| Formula | Space group | System | Method | Remark | Result | experiment |
|---|---|---|---|---|---|---|
| SrGeP2 | I-42d, No. 122 | - | GGA-PBEsol | doubtful | mean clamped-ion dielectric constant 10.95; mean long-wavelength refractive index 3.308 | - |
| Cu2FeSbO6 | P1, No. 1 | - | r2SCAN+U | - | 24 component of the elastic stiffness tensor in Voigt notation -13.3 GPa; 25 component of the elastic stiffness tensor in Voigt notation 4.0 GPa; 26 component of the elastic stiffness tensor in Voigt notation 2.7 GPa; 34 component of the elastic stiffness tensor in Voigt notation -28.3 GPa; 35 component of the elastic stiffness tensor in Voigt notation 7.1 GPa; 36 component of the elastic stiffness tensor in Voigt notation 5.3 GPa | - |
| Hf2PdGa | Amm2, No. 38 | - | r2SCAN meta-GGA | - | bulk modulus B 145 GPa | - |
| Cs3KSn4P4 | P63mc, No. 186 | (0001)-oriented surface | r2SCAN meta-GGA | - | specific surface energy 0.34 J/m2 | - |
| La2YAl2 | Immm, No. 71 | - | r2SCAN meta-GGA | - | EFG tensor eigenvalue Vzz for La 19.6 ×10²¹ V/m²; (Vxx − Vyy)/Vzz at the La site 0.74; La quadrupolar coupling magnitude 97.7 MHz; frequency of the uppermost La NQR line 19.7 MHz; EFG tensor eigenvalue Vzz for Y 11.5 ×10²¹ V/m²; (Vxx − Vyy)/Vzz at the Y site 0.70 | - |
| Sr3CaIr8 | R3m, No. 160 | - | r2SCAN meta-GGA | - | 4d-projected local density of states at the Fermi level per eV per strontium atom 0.089; 3d-projected local density of states at the Fermi level per eV per calcium atom 0.079; 5d-projected local density of states at the Fermi level per eV per iridium atom 0.86 | - |
| hcp Mg | P63/mmc, No. 194 | - | LAK | - | bulk modulus B 42 GPa | bulk modulus 35 GPa (hcp, 298 K) |
| SiO2(001) (I-42d) covered by tetragonal Mo5Si3(100) | - | - | r2SCAN+rVV10 | - | smallest cross-interface atomic separation 1.91 Å | - |
| Ta5GaSn2 | I4/mcm, No. 140 | - | r2SCAN meta-GGA | - | plasma frequency 3.06 eV; root-mean-square Fermi velocity 3.48 ×10⁵ m/s; bulk resistivity × electron mean free path 20.3 ×10⁻¹⁶ Ω m²; ωp,min 2.51 eV; maximum plasma energy ħω_p 3.92 eV; product of bulk resistivity and mean free path (ρ0λ) along the optimal axis 13.5 ×10⁻¹⁶ Ω m² | - |
| Na2ZnO2 | P21/c, No. 14 | - | r2SCAN meta-GGA | - | calculated minimum direct energy gap 2.05 eV | - |
| V2PdGa | P4/mmm | - | r2SCAN meta-GGA | - | absorptive part of the interband relative permittivity at 0.5 eV 59; absorptive part of the interband relative permittivity at 0.75 eV 38; absorptive part of the interband relative permittivity at 1 eV 23; absorptive part of the interband relative permittivity at 1.25 eV 18; absorptive part of the interband relative permittivity at 1.5 eV 19; absorptive part of the interband relative permittivity at 2 eV 20 | - |
| Pd2HfSb | P63/mmc | - | r2SCAN meta-GGA | - | unscreened Drude plasma frequency ħω_p 3.75 eV; lowest unscreened intraband plasma energy over electric-field directions 2.25 eV; lowest plasmon frequency 13.49 eV; fraction of incident sunlight absorbed by an opaque specimen 51 %; luminous transmittance of a 10 nm thick film 25 %; spectral width of the indefinite-permittivity range 0.00 eV | - |
| MnV11N6H2 | Imm2, No. 44 | - | r2SCAN+DMFT at 600 K, paramagnetic | - | DMFT mass enhancement 1.34; equal-time local moment from DMFT 2.02 μ_B; DMFT persistent local moment 0.49 μ_B; DMFT gap in the paramagnetic phase 0.0 eV | - |
| fluorite-type SiO2 | Fm-3m, No. 225 | - | GGA-PBEsol | - | ΔE (vs. P1 phase) 1086 meV atom⁻¹ | - |
| Mn3NiIr4 | Pmmm | (001) surface, ending in NiIr over MnIr | r2SCAN meta-GGA | - | work function 5.03 eV | - |
| AgGaTeSe | Cc, No. 9 | - | r2SCAN+rVV10 | - | pressure coefficient of the band gap dE_g/dP 59.0 meV/GPa; calculated volumetric deformation potential of the energy gap -3.21 eV; calculated change in the smallest direct energy gap per unit volumetric strain -3.21 eV; K 54.5 GPa | - |
| Ba3Al2P4 | Pnma | - | r2SCAN+rVV10 | - | r.m.s. amplitude of vibration of barium parallel to the a axis at 298 K 0.109 Å; rms displacement of Ba along the b axis at 298 K 0.110 Å; u_rms of Ba along c at 298 K 0.104 Å; r.m.s. amplitude of vibration of aluminum parallel to the a axis at 298 K 0.094 Å; rms displacement of Al along the b axis at 298 K 0.089 Å; u_rms of Al along c at 298 K 0.092 Å | - |
| Ca3Ag4Si2 | C2/m, No. 12 | - | r2SCAN meta-GGA | - | mean Bader charge on calcium atoms 1.43 e; mean Bader charge on silver atoms -0.72 e; mean Bader charge on silicon atoms -0.70 e | - |
| ZrTa2Nb2 | C2/m, No. 12 | - | DFT-LDA | - | E_form 0.05 eV per atom | - |
| AgAuGa2O4 | P-6m2, No. 187 | at 600 K | r2SCAN meta-GGA | - | cubic force at classical thermal amplitudes (% of harmonic) 23; Γ_4ph as a percentage of Γ_total for heat-carrying phonons 17; coherence contribution to lattice thermal conductivity in percent 4 | - |
| BaScZn2Ge2 | P-3m1 | - | MACE-MPA-0 (machine-learned potential) | - | arithmetic mean of the Voigt and Reuss shear moduli 32.00 GPa; Young's modulus (Voigt–Reuss–Hill average) 79.72 GPa; C11 107.4 GPa; C12 29.70 GPa; C13 36.17 GPa; C33 63.30 GPa | - |
| Zr2RuPtSb2 | I-42d, No. 122 | at 600 K | r2SCAN meta-GGA | - | lattice thermal conductivity κL 5.5 W/m·K; lattice contribution to thermal conductivity in the isotopically pure limit 5.6 W/m·K; lattice contribution to the thermal conductivity with 100 nm grains 3.8 W/m·K; lattice thermal diffusivity αL 2.9 mm²/s; CV/V 1.92 MJ/(m³ K); heat-capacity-weighted mean anharmonic linewidth relative to frequency (%) 0.82 | - |
| Ba3Te2O9 | P63/mmc, No. 194 | at 600 K | r2SCAN meta-GGA | - | lattice thermal conductivity κL 1.2 W/m·K; lattice contribution to thermal conductivity in the isotopically pure limit 1.2 W/m·K; lattice contribution to the thermal conductivity with 100 nm grains 1.1 W/m·K; lattice thermal diffusivity αL 0.49 mm²/s; CV/V 2.52 MJ/(m³ K); heat-capacity-weighted mean anharmonic linewidth relative to frequency (%) 6.2 | - |
| SrAl8 | I4/mmm, No. 139 | - | r2SCAN meta-GGA | - | ratio of absorption cross-section to particle volume for a small sphere suspended in water at wavelengths of 400 to 700 nm 5.9 μm²/μm³; ratio of absorption cross-section to particle volume for a small sphere suspended in water at wavelengths of 700 to 1350 nm 1.9 μm²/μm³ | - |